Simulation summary

r2SCAN+rVV10 predicts that Sc5PbB8Bi in P3m1 has a shear modulus G of 71 GPa and an elastic modulus of 174 GPa.
r2SCAN+U gives tetragonal UCs2TeI5 in I4mm an effective mass of electrons of 4.70 m0.
r2SCAN+U gives orthorhombic Sr2CoGaO5 (strontium cobalt gallium oxide) in Cmc21 a modulus of the gallium nuclear quadrupole coupling e²Qq/h of 23.2 MHz and a highest Ga NQR frequency of 11.7 MHz.
r2SCAN with HSE06 band edges predicts that a Hf_Cu center in monoclinic HfCu2Te2S in C2/m (crystallographic site 4i, (x, y, z) = (0.05, 0, 0.14)) (remark: further charges may be stable) has a number of unpaired electrons in the +2 charge state of 1.